Simulation summary

We ran DFT-r2SCAN on NbHf2Ge (P4/mmm) and found that its DOS at the Fermi level (SOC included) is 0.72 per eV per atom. We ran DFT-r2SCAN on Sr2InRuO6 (Fm-3m) and found that its calculated energy band gap is 1.17 eV. We ran DFT-r2SCAN on IrY2As (Amm2) and found that its average Y Bader charge is 1.71 e, its average Ir Bader charge is -1.89 e and its average As Bader charge is -1.54 e. We ran r²SCAN+rVV10 on SrHgPaBr6 (P-31c) and found that its E_f is -1.64 eV atom⁻¹. We ran DFT-r2SCAN on Ga4Cu (Cmmm) and found that its atomic volume is 17.1 Å³ per atom. We ran DFT-r2SCAN on Ca2B (R-3m) (no spin) and found that its E_f is 0.43 eV atom⁻¹. We ran DFT-HSE06 on TaCuGeSi (P4/nmm) and found that its E_f is -0.28 eV atom⁻¹. We ran DFT-r2SCAN on ZrP2 (zirconium diphosphide) (Pnma) and found that its reflectivity (450 nm) is 50 %, its reflectivity (550 nm) is 47 %, its reflectivity (633 nm) is 46 % and its reflectivity (650 nm) is 46 %. We ran r²SCAN+rVV10 shifted to the HSE06 gap on C7H5O2Cl (P21) and found that its zero-frequency electronic refractive index is 1.85, its high-frequency dielectric constant ε_∞ is 3.41, its index of refraction n for 589 nm light is 1.92, its static electronic birefringence is 0.459, its birefringence Δn at 589 nm is 0.529 and its Abbe no. is 14. We ran DFT-HSE06 on a Mg atom occupying an Al lattice site in AlY3O6 (Cmc21) (remark: further charges may be stable) and found that its acceptor ionization energy (0/1-) is 0.75 eV and its trap depth E_c − E_t (0/1-) is 5.33 eV. When Sb6O15S2 (Ccc2) is calculated with DFT-r2SCAN, the position of the strongest infrared absorption band is 466 cm-1, the integrated intensity of the strongest infrared absorption band is 1818 km/mol, the total infrared intensity is 22212 km/mol and the highest polar longitudinal optical phonon frequency is 1209 cm-1. We ran HSE06 + spin-orbit coupling on free carriers (electrons) in GaMg2AgSe4 (I-42m) and found that its Seebeck coefficient α for a doping density of 1e+18/cm³ at 600 K is -364 uV/K, its Seebeck coefficient α for a doping density of 1e+19/cm³ at 600 K is -178 uV/K and its Seebeck coefficient α for a doping density of 1e+20/cm³ at 600 K is -55 uV/K. When C on O's site in Si2ON2 (Cmc21) is calculated with DFT-HSE06, the emission linewidth at 300 K for hole capture by the -1 charge state is 0.74 eV. When rock-salt strontium monoxide (+2.4% biaxial strain in the (110) plane) is calculated with PET-OMAD-S (machine-learned potential), the E_strained − E_unstrained is 10.45 meV atom⁻¹ and the mean biaxial stress (tension positive) is 4.072 GPa. We ran DFT-r2SCAN on HgFrF3 (Pm-3m) and found that its energy above the hull (EAH) is 0.0 meV atom⁻¹, its ρ is 8.12 g cm⁻³ and its formation energy per atom including spin-orbit coupling is -2.159 eV atom⁻¹. We ran DFT-r2SCAN on Mg5Pt6Sn (Cmmm) and found that its elastic constant C11 is 222 GPa, its elastic constant C12 is 104 GPa, its elastic constant C13 is 113 GPa, its elastic constant C22 is 222 GPa, its elastic constant C23 is 114 GPa and its elastic constant C33 is 195 GPa.